Task: estimate the r2SCAN+D4 result for PBr5 (P-43m).
Answer: total spin moment 0.00 μB/formula unit

Q: What does DFT (r2SCAN) give for Co2Pt3Ni2 intermetallic (R3m, #160) (remark: another spin order may be lower)?
A: The total spin moment is 6.42 μB/formula unit.

Task: estimate the DFT (r2SCAN) result for Sc3Se3S (Cm, #8).
Answer: total spin moment 0.00 μB/formula unit

Task: estimate the DFT (PBE) result for Fe3Co4B (iron cobalt boride) (Cmcm, #63).
Answer: total spin moment 13.32 μB/formula unit

Q: What does r2SCAN+rVV10 give for NaSrPuCl6 (sodium strontium plutonium chloride) (P-31c, #163)?
A: The total spin moment is 5.00 μB/formula unit.

Task: estimate the DFT (r2SCAN) result for Mg2HgTe3 (magnesium mercury telluride) (Cc, #9).
Answer: total spin moment 0.00 μB/formula unit

Q: What does DFT (r2SCAN) give for CrTi4N5 (chromium titanium nitride) (I4/mmm, #139)?
A: The total spin moment is 2.33 μB/formula unit.

Task: estimate the DFT (r2SCAN) result for BiTaO4 (bismuth tantalum oxide) (Pbcn, #60).
Answer: total spin moment 0.00 μB/formula unit

Task: estimate the r2SCAN+rVV10 result for KLa5C2Cl10 (P2_1/c, #14).
Answer: total spin moment 0.00 μB/formula unit

Task: estimate the r2SCAN+rVV10 result for In2Nb3Br9 (indium niobium bromide) (C2/m, #12).
Answer: total spin moment 0.00 μB/formula unit

Q: What does r2SCAN+rVV10 give for Ga3S4 (gallium sulfide) (Pnnm, #58)?
A: The total spin moment is 0.00 μB/formula unit.

Q: What does r2SCAN+rVV10 give for Cd3MnTe4 (cadmium manganese telluride) (Pmm2, #25)?
A: The total spin moment is 0.00 μB/formula unit.

Task: estimate the DFT (r2SCAN) result for Ga2Se3 (gallium selenide) (I4_1md, #109).
Answer: total spin moment 0.00 μB/formula unit

Task: estimate the r2SCAN+U+rVV10 result for BiCrCl6 (bismuth chromium chloride) (C2, #5).
Answer: total spin moment 0.00 μB/formula unit

Q: What does DFT (r2SCAN) give for ThIr2Si2 (thorium iridium silicide) (I4/mmm, #139)?
A: The total spin moment is 0.00 μB/formula unit.

Q: What does DFT (r2SCAN) give for ScHf5Si4 (scandium hafnium silicide) (P4/m, #83)?
A: The total spin moment is 0.78 μB/formula unit.

Task: estimate the DFT (r2SCAN) result for Y2MgRhO6 (yttrium magnesium rhodium oxide) (P2_1/c, #14).
Answer: total spin moment 0.00 μB/formula unit

Task: estimate the DFT (r2SCAN) result for Na2GeHTe3O12F (Cm, #8).
Answer: total spin moment 0.00 μB/formula unit

Task: estimate the DFT (r2SCAN) result for L12 TiPd3.
Answer: total spin moment 0.00 μB/formula unit

Q: What does DFT (r2SCAN) give for Nb2Mn2Fe2Si5 (niobium manganese iron silicide) (Ibam, #72)?
A: The total spin moment is 0.00 μB/formula unit.

Task: estimate the DFT (r2SCAN) result for CoOs3As8 (cobalt osmium arsenide) (P2/m, #10).
Answer: total spin moment 0.00 μB/formula unit

Task: estimate the mBEEF result for BaIrSiO6 (P312) (remark: another spin order may be lower).
Answer: total spin moment 2.65 μB/formula unit

Task: estimate the AM05 result for Ti2Fe2Rh2SiAl (P-4m2, #115) (remark: another spin order may be lower).
Answer: total spin moment 0.85 μB/formula unit

Q: What does DFT (r2SCAN) give for UOsGa5 intermetallic (P4/mmm, #123)?
A: The total spin moment is 0.00 μB/formula unit.